AgSb$_2$Cl$_{12}$ [P$\bar{1}$] by r2SCAN+D3(BJ) -> conventional cell volume 388.6 Å³, number of formula units Z 1
Zn$_2$AlIn$_2$MnS$_8$ [C2/m] by r2SCAN -> unit cell volume (28 atoms) 556.0 Å³
NiPdSi [F$\bar{4}$3m] by PBE -> unit-cell volume 170.0 Å³, number of formula units Z 4, volume per atom 14.16 Å³
Pt5ZnAl2 [Cmmm] by PBEsol -> unit cell volume 229.1 Å³, number of atoms in the cell 16, volume per atom 14.32 Å³
Rb5ClF4 [C2/m] by r2SCAN+rVV10 -> volume of the conventional unit cell 482.6 Å³, number of atoms in the cell 20, volume per atom 24.13 Å³
ZrPbS$_4$ [P3m1] by rev-vdW-DF2 -> unit cell volume (12 atoms) 282.5 Å³
CoMnS2 [Pmc21] by r2SCAN -> unit cell volume 157.2 Å³, number of atoms in the cell 8, volume per atom 19.65 Å³
TiNb$_4$ [I4/m] by PET-OMat-S (machine-learned potential) -> unit-cell volume 180.9 Å³, number of formula units Z 2
ScHfAg$_4$ [P4/mmm] by r2SCAN+SOC -> conventional cell volume 110.5 Å³, number of atoms in the cell 6
Ag$_2$Ir$_3$O$_9$ [I23] by r2SCAN -> conventional cell volume 782.3 Å³, number of formula units Z 4, volume per atom 13.97 Å³
InSb [R$\bar{3}$m] by r2SCAN+rVV10 -> cell volume V (hexagonal axes) 840.5 Å³, number of formula units Z 12
Sr$_2$ZnAsBi [Cmc2$_1$] by N12 -> cell volume 605.8 Å³, number of formula units Z 4